Computed values

layered hexagonal MoMgN2, at 300 K; r2SCAN meta-GGA; median speed of heat-carrying phonons along the lowest-κ direction 3.9 km s⁻¹; median τ of heat-carrying phonons along the direction of lowest κ 26 ps
intermetallic ZrNiRhZn (I-4m2, No. 119); r2SCAN meta-GGA; distance between the nearest nickel and zinc atoms 2.69 angstrom; distance between the nearest zirconium and nickel atoms 2.69 angstrom; distance between the nearest zirconium and rhodium atoms 2.69 angstrom
SnCs2BrCl3 (I4mm, No. 107); r²SCAN+rVV10; distance to the convex hull 24 meV per atom; cohesive energy per atom 3.29 eV/atom; density ρ 3.57 g/cm3; ΔEf with SOC -1.791 eV/atom
Al0.25Sc0.75F3 (R-3c, No. 167), disordered solid solution; r2SCAN meta-GGA; V/N 13.8 A^3/atom
ScPtSi (scandium platinum silicide) (Pnma, No. 62), (101) surface plane; r2SCAN meta-GGA; work function φ 3.55 eV
BaRh2Si9 (barium rhodium silicide) (C2/c, No. 15), (001) surface plane, terminated by Si over 2 Si; r2SCAN meta-GGA; surface energy σ 1.27 J m-2
RbVF6 (rubidium vanadium fluoride) (R-3m, No. 166); HSE06 hybrid DFT; theoretical energy band gap 5.12 eV
LaHBr2 (P6_3/mmc, No. 194); DFT-LDA (remark: doubtful: it includes the strain energy of another functional's geometry); heat of formation -1.89 eV/atom
RbIO2Cl2 (Cmcm, No. 63); r²SCAN+rVV10; magnitude of CQ(I) 882 MHz; highest I NQR frequency 255 MHz; EFG Vzz (Cl) 18.4 ×10²¹ V/m²; EFG asymmetry parameter η at the Cl site 0.00; magnitude of CQ(Cl) 36.3 MHz; highest Cl NQR frequency 18.2 MHz
ScMnSi (P-62m); r2SCAN meta-GGA; bulk modulus 97 GPa
ULiGeO5 (C2/c, No. 15); r²SCAN+U; U spin moment magnitude (with SOC) 0.83 Bohr magnetons
BiMg4CaSrSb3 (P3m1, No. 156); r2SCAN meta-GGA; net spin moment 0.00 μB/atom
tetrafluoroammonium tetrafluoroborate ((NF4)(BF4)) (Pbcm, No. 57); r²SCAN+rVV10; shear modulus 9.0 GPa; Young's modulus 23.5 GPa; Poisson's ratio 0.30; density ρ 2.53 g/cm3; bulk modulus under hydrostatic loading 18.5 GPa; elastic anisotropy index Aᵁ 2.3
La2Ti3O9 (lanthanum titanium oxide) (P-1, No. 2); r²SCAN shifted to the HSE06 gap; RI at 589 nm (vibration direction 18° from b) 2.10; n(589 nm) at 43° from c 2.17; refractive index at 589 nm for light polarized at 28° to a 2.20
intermetallic Mn2Fe (Cmcm, No. 63); r2SCAN meta-GGA; D(EF) 0.47 per eV per atom
LaNiO2 (lanthanum nickel oxide) (C2/m, No. 12); r²SCAN+U; theoretical min. direct gap 2.37 eV
Ca2Au3Al2 (Cmcm); r2SCAN meta-GGA; theoretical energy band gap 0.00 eV
Ca3Al2S6 (calcium aluminum sulfide) (R3, No. 146); r²SCAN+rVV10; V/N 24.4 A^3/atom
Ba3GdRu2O9 (barium gadolinium ruthenium oxide) (P6_3/mmc, No. 194); r2SCAN meta-GGA; Ba-projected mean phonon frequency 88 cm-1; Gd-projected mean phonon frequency 151 cm-1; Ru-projected mean phonon frequency 266 cm-1; O-projected mean phonon frequency 374 cm-1
chromium sulfide chloride (CrSCl) (P3m1, No. 156), two-dimensional (2D) nanosheet, 3 layers; HSE06 hybrid DFT (remark: doubtful); surface electron affinity 6.21 eV
intermetallic Ba6IrPd2 (Pnnm, No. 58); r2SCAN meta-GGA; distance between the nearest barium and iridium atoms 3.02 angstrom; distance between the nearest barium and palladium atoms 3.20 angstrom
Na2S·5H2O (Cmcm, No. 63); r²SCAN+rVV10 and r²SCAN; Fröhlich coupling constant α for electrons 2.35; electron-polaron binding energy Eb 128 meV; polaron effective mass m*p (electron) 0.67 m_e; effective LO phonon energy ħω_LO 53 meV
intermetallic Sr2LaAu3 (Cmmm, No. 65); r2SCAN meta-GGA; real dielectric function ε1(633 nm) -7.9; optical dielectric constant (imaginary part, 633 nm) 8.1
Ag3PS3 (R3c, No. 161); r²SCAN shifted to the HSE06 gap; theoretical excess of the optical onset over the energy gap 0.69 eV; direct absorption onset at α = 10 μm⁻¹ 3.10 eV; direct optical absorption coefficient α at λ = 589 nm 0.00 per μm; maximum theoretical PV efficiency for a 0.5-micrometer-thick absorber (direct absorption only) 5.8 %
double perovskite MoLa2LiO6; r²SCAN+U; u_rms(Mo) along a at 298 K 0.066 angstrom; root mean square displacement (RMSD) of Mo along the crystallographic b axis at 298 K 0.072 angstrom; √⟨u_c²⟩ of Mo at 298 K 0.068 angstrom; u_rms(O) along a at 298 K 0.091 angstrom; root mean square displacement (RMSD) of O along the crystallographic b axis at 298 K 0.093 angstrom; √⟨u_c²⟩ of O at 298 K 0.092 angstrom
CdCu2GeTe2Se2 (C2, No. 5); r²SCAN+rVV10 (remark: without LO-TO splitting); highest Γ-point phonon frequency 251 cm-1
LaCoSi3 (lanthanum cobalt silicide) (I4mm, No. 107); DFT (PBEsol); heat of formation -0.77 eV/atom
CuInS2 (Pna21), (110) surface, ending in CuS over S, from the bulk band edges; HSE06 hybrid DFT; surface electron affinity 4.92 eV [lab value: CuInS2 (chalcopyrite, I-42d): surface electron affinity 4.04 eV]
intermetallic La2RhAg (R-3m, No. 166); r2SCAN meta-GGA; color coordinate L* 76; a* 3; CIE b* 3; chroma C* 5
K4SrC3N6 (Im-3m, No. 229); r²SCAN shifted to the HSE06 gap; direct absorption onset at α = 10 μm⁻¹ 5.42 eV; direct optical absorption coefficient α at λ = 589 nm 0.00 per μm; maximum theoretical PV efficiency for a 0.5-micrometer-thick absorber (direct absorption only) 0.0 %
Sr10(PO4)6S (P-3), at 300 K; r2SCAN meta-GGA; 50% quantile of the κL-weighted phonon frequency distribution for a 100 nm grain size 67 cm-1; 90% quantile of the κL-weighted phonon frequency distribution for a 100 nm grain size 163 cm-1
Rh2Cu5 (C2/c); PET-OMat-S (machine-learned potential) (remark: without LO-TO splitting); highest Γ-point phonon frequency 252 cm-1